DFT results

Within r2SCAN meta-GGA, Mg3Y3CuSi2 (P-62m) is found to have a unit cell volume of 191.0 Å³ and a number of formula units Z of 1.